Computed values

| Compound | Space group | System | Theory | Remark | Result |
|---|---|---|---|---|---|
| Mg2Sn3O8 | C2/m | at 600 K | r2SCAN | - | median phonon mean free path for heat conduction 31 nm; median vg (heat carriers) 3.5 km/s; median heat-carrier lifetime 7.8 ps |
| intermetallic Ta5V | Cmmm | - | PBEsol | - | D_calc 15.60 g/cm^3; signed distance to the hull of all other phases (positive above) 62 meV atom⁻¹; electronic DOS g(EF) 1.37 per eV per atom |
| intermetallic Sc2In3 | P4/m | - | SevenNet-0 (machine-learned potential) | - | minimum optical phonon frequency ω_min at the Γ point (imaginary modes negative) 56.96 1/cm |
| Ni3GaGe3 (nickel gallium germanide) | R-3 | - | r2SCAN | - | R at λ = 450 nm 52 %; R at λ = 550 nm 53 %; R at λ = 633 nm 54 %; R at λ = 650 nm 54 % |
| Ti4N5 (titanium nitride) | P-1 | (3-10) surface plane | r2SCAN | - | E_surf 1.27 J/m² |
| intermetallic YScRhPt | P4mm | - | r2SCAN | - | Y 4d PDOS at EF (states/eV/Y atom) 0.38; Sc 3d PDOS at EF (states/eV/Sc atom) 0.42; Rh 4d PDOS at EF (states/eV/Rh atom) 0.47; Pt 5d PDOS at EF (states/eV/Pt atom) 0.20 |
| K3Pr2SmO6 (potassium praseodymium samarium oxide) | C2/m | - | r2SCAN | - | hole effective mass mh* at 3° from [100] 2.5 m₀; m*h,b 2.7 m₀; hole effective mass mh* at 3° from the (001) normal 9.8 m₀ |
| Sn9Si (tin silicide) | R3m | - | PET-OMat-S (machine-learned potential) | - | elastic constant C44 18.28 GPa; Hill-averaged Poisson ratio 0.266; Vickers hardness HV from an empirical formula 3.101 GPa; longitudinal sound velocity vl (polycrystalline) 3.519 km/s; transverse sound velocity vt of the polycrystalline aggregate 1.988 km/s; Debye temperature from elastic constants 201.2 K |
| silicon diselenide | P2_1/c | silicon vacancy (V_Si), 4e site at (0.16, 0.15, 0.28), most favorable growth conditions for the defect | r2SCAN+rVV10 with HSE06 band edges | further charges may be stable | formation energy at the VBM for charge state 0 0.96 eV; formation energy at the VBM for charge state -1 3.14 eV; formation energy at the VBM for charge state -2 5.33 eV; formation energy at the VBM for charge state -3 8.72 eV; formation energy at the VBM for charge state -4 12.17 eV |
| 2H-molybdenum disulfide | P6_3/mmc | substitutional copper on the molybdenum site (Cu_Mo) | r2SCAN+rVV10 with HSE06 band edges | - | acceptor ionization energy (0/1−) 0.55 eV; (0/1−) charge transition level below the CBM 0.92 eV; (1−/2−) charge transition level above the VBM 1.04 eV; (1−/2−) charge transition level below the CBM 0.43 eV |
| BiKP2S6 | P2_1 | - | r2SCAN+rVV10 | - | bulk elastic modulus 23 GPa |
| intermetallic Ca2Au6Sn | P-3m1 | - | r2SCAN | - | single-crystal elastic constant C11 105 GPa; single-crystal elastic constant C12 71.6 GPa; single-crystal elastic constant C13 80.8 GPa; single-crystal elastic constant C33 119 GPa; single-crystal elastic constant C44 26.6 GPa; single-crystal elastic constant C14 14.5 GPa |